DFT results

When the Ta-Nb-Rh compound Ta4NbRh (Cmmm) is calculated with r2SCAN, the highest phonon energy ħω_max is 30 meV. We ran r2SCAN on HfTi2O (Cmmm) and found that its highest phonon energy ħω_max is 69 meV. We ran r2SCAN on the Pr-Rh-In compound PrRhIn (P-62m) and found that its highest phonon energy ħω_max is 22 meV. We ran r2SCAN on Ti2Nb2C3 (C2/m) and found that its highest phonon energy ħω_max is 86 meV.